Simulation summary

r²SCAN+D4 predicts that GaTe2S4Cl3 in P-1 has a unit cell volume (20 atoms) of 594.0 Å³ and a volume per atom of 29.70 Å³.

HSE06 hybrid DFT gives LuYO2(O2) in Cm a volume of the unit cell of 150.1 Å³, a number of atoms in the cell of 12 and a volume per atom of 12.51 Å³.

r2SCAN meta-GGA predicts that In2MoO3 in P3 has a cell volume V of 821.9 Å³ and a number of formula units Z of 9.

r²SCAN+rVV10 gives ZrAu2 in I4/mmm a volume of the unit cell (6 atoms) of 111.1 Å³.

r2SCAN meta-GGA predicts that Pd6CoAl2 in Fmmm has a unit cell volume of 511.7 Å³ and a number of formula units Z of 4.

r2SCAN meta-GGA predicts that La4Ag3Ga in P4/mmm has a cell volume V of 220.3 Å³ and a number of atoms in the cell of 8.

optB86b-vdW gives ZrTe4 in P21/m a volume of the conventional unit cell of 328.8 Å³ and a number of atoms in the cell of 10.

SevenNet-l3i5 (machine-learned potential) predicts that VO2 (vanadium dioxide) in Fm-3m has a unit-cell volume (Z = 4) of 108.3 Å³.

DFT (PBEsol) gives CsBeCl3 in C2/m a volume of the conventional unit cell of 553.4 Å³ and a number of atoms in the cell of 20.

WC gives PtPd6Au in Fm-3m a unit cell volume of 480.9 Å³ and a number of atoms in the cell of 32.

r2SCAN meta-GGA gives Ba2Mg12Al7 in P-3 a volume of the unit cell (Z = 1) of 520.6 Å³.

AM05 predicts that SrMg2P2O8 in P-3 has a unit cell volume of 188.1 Å³ and a number of atoms in the cell of 13.

HSE06 hybrid DFT gives Sr2MgSb2 in Cmc21 a conventional cell volume (Z = 4) of 684.0 Å³.

r2SCAN meta-GGA predicts that Ti3ZnAl3Si2 in P-62m has a unit-cell volume (9 atoms) of 134.6 Å³ and a volume per atom of 14.96 Å³.

SCAN gives α-calcium tetraborate a cell volume (Z = 8) of 938.9 Å³.

r2SCAN meta-GGA predicts that Na3HgBiO in Cmcm has a unit-cell volume of 529.7 Å³ and a number of atoms in the cell of 24.

r²SCAN+D4 gives Ga2PSb in P-4m2 a conventional cell volume of 191.9 Å³, a number of formula units Z of 2 and a volume per atom of 23.98 Å³.

SevenNet-l3i5 (machine-learned potential) predicts that InPd6Te in P4/mmm has a volume of the conventional unit cell of 134.9 Å³, a number of atoms in the cell of 8 and a volume per atom of 16.86 Å³.

DFT (PBEsol) gives langasite-type Ca3Al3Si2NbO14 a unit cell volume of 270.5 Å³ and a number of formula units Z of 1.

DFT (PBEsol) gives Al2Mo in P-3m1 a conventional cell volume of 44.59 Å³ and a number of formula units Z of 1.

DFT (PBEsol) gives ZrSe in I41md a volume of the unit cell (8 atoms) of 155.2 Å³.

r²SCAN+rVV10 predicts that InGeTe3 in P-31m has a cell volume of 320.7 Å³ and a number of atoms in the cell of 10.

r2SCAN meta-GGA gives Sn2ZnO3 in P-3m1 a cell volume (6 atoms) of 82.73 Å³.

r2SCAN meta-GGA gives ZnGeP2 (zinc germanium phosphide) in Pna21 a unit cell volume (16 atoms) of 318.6 Å³.